Calculated properties

| Crystal | Symmetry | Case | Functional | Result |
|---|---|---|---|---|
| Al8 Ni1 Sc2 | P4/mmm | (001) face, terminated by 2 Al, with Ni beneath | r2SCAN | vacuum work function 3.74 eV |
| La1 P2 Pt1 Rh1 | P4/nmm | - | HSE06 | largest sphere-integrated Rh moment magnitude 0.47 μ_B |